Simulation summary

rhombohedral Sc4Rh2CuAg [R-3m, no. 166]
functional: r2SCAN
absorption of a small sphere in water (400 to 700 nm): 22 μm²/μm³
absorption of a small sphere in water (700 to 1350 nm): 8.7 μm²/μm³

tetragonal VMo5B4 [P4/m, no. 83]
functional: r2SCAN
remark: metallic, and in good metals electrons carry most of the heat
bulk over shear modulus: 1.57
longitudinal sound speed: 8.18 km/s
transverse sound speed: 4.80 km/s
mean sound speed: 5.32 km/s
Debye temperature: 711 K
minimum lattice thermal conductivity: 2.0 W/(m K)